First-principles data

Crystal & Space group & Case & measured & Theory & Result \\
\hline
strontium indium silicide (Sr$_{3}$In$_{2}$Si$_{4}$) & C2/m & - & - & r²SCAN & Sr 4d projected DOS at the Fermi level (states/eV per Sr atom) 0.12; In 5s projected DOS at the Fermi level (states/eV per In atom) 0.019; In 5p projected DOS at the Fermi level (states/eV per In atom) 0.034; Si 3p projected DOS at the Fermi level (states/eV per Si atom) 0.16 \\
yttrium gallium selenide (Y$_{2}$Ga$_{2}$Se) & R$\bar{3}$m & - & - & r²SCAN & bulk modulus B 77 GPa \\
osmium zinc germanide (Os$_{5}$ZnGe$_{4}$) & P4/mmm & - & - & r²SCAN & modulus of rigidity 49 GPa; Young's modulus (Y) 138 GPa \\
Ba-Zn-Sn compound Ba$_{2}$ZnSn$_{2}$ & C2/m & - & - & r²SCAN & optical absorption per unit volume of a small spherical particle in water between 400 and 700 nm 15 μm²/μm³; optical absorption per unit volume of a small spherical particle in water between 700 and 1350 nm 5.2 μm²/μm³ \\
Sc3Mg2In & P-3m1 & (10-10) surface, ending in ScMg over ScIn & - & r²SCAN & direction-averaged surface stress (tensile positive) 0.5 N/m \\
silver indium tin sulfide (AgInSnS$_{4}$) & Imma & - & AgInSnS4 (spinel, Fd-3m): density = 4.923 g/cm³ (X-ray density) & r²SCAN & density 4.92 g cm⁻³; formation energy with respect to competing phases -22 meV per atom; cohesion energy 3.45 eV/atom \\
Pd7Sb & Fm-3m & - & - & r²SCAN & bulk modulus B 175 GPa \\
TlCuThSe3 & Cmcm & - & - & r2SCAN+rVV10 and r2SCAN & Fröhlich α (electrons) 2.65; binding energy of the electron polaron 45 meV; conduction-band polaron mass 2.2 mₑ; average ħω_LO 16 meV \\
iron osmium oxide (FeOs$_{2}$O$_{8}$) & P$\bar{3}$ & - & - & r2SCAN+rVV10 & net spin moment 0.18 μ_B/atom \\
titanium nickel aluminum oxide (Ti$_{3}$NiAl$_{2}$O) & Fd$\bar{3}$m & - & - & r²SCAN & (1/ρ)(dρ/dT) at 300 K 0.41 % per K; electrical resistivity at 77 K 12 micro-ohm cm; ρ$_{wire}$ (8 nm, 300 K, best of three axes) 170 micro-ohm cm; current-weighted average electron MFP ⟨ℓ⟩ at 300 K 2.6 nm; Drude scattering time τ at 300 K 12 fs; κ$_{e}$ (Wiedemann–Franz, 300 K) 5.5 W m-1 K-1 \\
BaRh2P4 & I4/mmm & - & - & r²SCAN & mean Bader effective charge Q$_{B}$ of Ba 1.36 e; mean Bader effective charge Q$_{B}$ of Rh -0.26 e; mean Bader effective charge Q$_{B}$ of P -0.21 e \\
La-Mg-Pd-Sn compound LaMg$_{2}$Pd$_{2}$Sn$_{2}$ & R$\bar{3}$m & - & - & r²SCAN & magnitude of the Mg quadrupole coupling constant 3.83 MHz; frequency of the uppermost Mg NQR line 1.15 MHz; V$_{zz}$(Pd) 1.63 ×10²¹ V/m²; asymmetry parameter η of the Pd EFG tensor 0.00; magnitude of the Pd quadrupole coupling constant 26.1 MHz; frequency of the uppermost Pd NQR line 7.83 MHz \\